- KGe2VO6 (110) surface (C2/c, no. 15), on: cation: r2SCAN+U adsorption energy for H2O bound to a cationic metal or metalloid centre -0.34 eV, adsorption energy for NH3 bound to a cationic metal or metalloid centre -0.23 eV, adsorption energy difference (H2O minus NH3) at a metal or metalloid cation site -0.11 eV